When the orthorhombic Pu3Co (0 2 1) surface [Cmcm] (terminated by Pu over PuCo) is calculated with DFT (r2SCAN), the surface energy is 1.11 J/m2. We ran DFT (r2SCAN) on the rhombohedral Pt9Ag17Ge (10-11) surface [R3m] and found that its surface energy is 1.09 J/m2. We ran DFT (r2SCAN) on the cubic PbRe4O12 (1 0 0) surface [Im-3m] and found that its surface energy is 1.13 J/m2. We ran DFT (r2SCAN) on the rhombohedral Li3In3Bi2 (10-17) surface [R-3m] and found that its surface energy is 0.39 J/m2.